Calculations on AlSrBa2Si2 (Ibam, orthorhombic) with DFT-r2SCAN yield a net magnetic moment μ of 0.16 μ_B/atom.

Calculations on Sr3LaRuZnO8 (Amm2) (+1.6% biaxial strain in the (100) plane) with DFT-PBEsol yield a net magnetic moment μ of 0.21 μ_B/atom.

With DFT-r2SCAN, we obtain for Ru2ScSr3O9 (P-3m1, trigonal) a net magnetic moment μ of 0.00 μ_B/atom.

With r2SCAN+rVV10, we obtain for TaIrO5 (P4/nmm, tetragonal) a net magnetic moment μ of 0.00 μ_B/atom.

Calculations on CdGdCsTe3 (Cmcm, orthorhombic) with r2SCAN+rVV10 yield a net magnetic moment μ of 0.00 μ_B/atom.

Calculations on GaAlNp (P6/mmm, hexagonal) ((0001)-plane biaxial strain: +1.2%) with HISS (remark: doubtful: the cells may be in different spin or electronic states, so their differences needn't come from the stated change) yield a net magnetic moment μ of 1.42 μ_B/atom.

Calculations on Ga2Ir2NiGe2 (P4/mmm, tetragonal) with DFT-r2SCAN yield a net magnetic moment μ of 0.00 μ_B/atom.

With revTPSS, we obtain for PdMg4Sr (Pmma, orthorhombic) a net magnetic moment μ of 0.00 μ_B/atom.